DFT results

formula	symmetry	theory	result
MnFe3	P4/mmm	PET-OMat-S (machine-learned potential)	volume of the unit cell (Z = 1) 44.93 Å³
Cs2I3BrF2	I4mm	DFT-HSE06	volume of the conventional unit cell (16 atoms) 630.1 Å³
Sc2Ni9Ga	P4/mmm	PET-OMat-S (machine-learned potential)	cell volume V (Z = 1) 147.1 Å³
Ca5Ni6Ge6	Im-3m	DFT-r2SCAN	cell volume V 603.8 Å³; number of atoms in the cell 34
wurtzite AlN	P63mc	TPSS	unit cell volume (4 atoms) 42.13 Å³
FeB2O4	I-42d	r2SCAN+U	cell volume 786.2 Å³; number of atoms in the cell 84; volume per atom 9.360 Å³
SnMgO2	P4mm	optB88-vdW	unit-cell volume 71.64 Å³; number of atoms in the cell 4
Ca2ScTaO6	Fm-3m	DFT-HSE06	cell volume V (Z = 4) 514.2 Å³
MgS2	P63/mmc	DFT (LDA)	unit-cell volume 120.6 Å³; number of formula units Z 2
La3Pt3InGa2	Amm2	MACE-MPA-0 (machine-learned potential)	unit cell volume 410.7 Å³; number of atoms in the cell 18; volume per atom 22.82 Å³
Lu2SiO5	C2/c	DFT-PBEsol	unit cell volume 353.7 Å³; number of formula units Z 4; volume per atom 11.05 Å³
Fe2O2(OH)	P1	r2SCAN+U+rVV10	volume of the unit cell (Z = 2) 126.5 Å³; volume per atom 10.54 Å³